DFT results

Zn2Al2O5 (P63/mmc) by DFT-r2SCAN => formation energy -2.39 eV/atom